When Ag2CuTaTe4 (P-42m, #111) (at a temperature of 600 K) is calculated with r2SCAN+rVV10, the median phonon mean free path for heat conduction is 53 nm, the median group velocity v_g of the heat carriers is 1.3 km s⁻¹ and the median relaxation time of heat-carrying phonons is 39 ps.
We ran r²SCAN on NaSr2IO6 (P21/c, #14) (at a temperature of 600 K) and found that its median phonon mean free path for heat conduction is 11 nm, its median group velocity v_g of the heat carriers is 2.7 km s⁻¹ and its median relaxation time of heat-carrying phonons is 3.8 ps.
We ran r²SCAN on Ca3IrO6 (R-3, #148) (at a temperature of 300 K) and found that its median phonon mean free path for heat conduction is 68 nm, its median group velocity v_g of the heat carriers is 2.9 km s⁻¹ and its median relaxation time of heat-carrying phonons is 22 ps.
When CoTeO4 (P2/m, #10) (at a temperature of 300 K) is calculated with r2SCAN+U+rVV10, the median phonon mean free path for heat conduction is 37 nm, the median group velocity v_g of the heat carriers is 3.9 km s⁻¹ and the median relaxation time of heat-carrying phonons is 9.5 ps.
We ran r2SCAN+rVV10 on NaLiTe (Pnma, #62) (at a temperature of 300 K) and found that its median phonon mean free path for heat conduction is 18 nm, its median group velocity v_g of the heat carriers is 1.9 km s⁻¹ and its median relaxation time of heat-carrying phonons is 11 ps.
When CsIO3 (R3m) (at 300 K) is calculated with r²SCAN, the median phonon mean free path for heat conduction is 8.7 nm, the median group velocity v_g of the heat carriers is 1.6 km s⁻¹ and the median relaxation time of heat-carrying phonons is 4.3 ps.
When hexagonal TaSi2 (at a temperature of 300 K) is calculated with r²SCAN, the median phonon mean free path for heat conduction is 180 nm, the median group velocity v_g of the heat carriers is 3.8 km s⁻¹ and the median relaxation time of heat-carrying phonons is 39 ps.
When EuZnAsF (P4/nmm, #129) (at a temperature of 300 K) is calculated with r²SCAN, the median phonon mean free path for heat conduction is 23 nm, the median group velocity v_g of the heat carriers is 2.0 km s⁻¹ and the median relaxation time of heat-carrying phonons is 12 ps.